DFT results

Formula & Symmetry & Functional & Square-wire resistivity ρ (w = 8 nm, T = 300 K, SOC included) [μΩ cm] \\
\hline
LiIrPtAl & F-43m & DFT-PBEsol & 14.5 \\
Li2MgPb & Fm-3m & DFT-PBEsol & 36.3 \\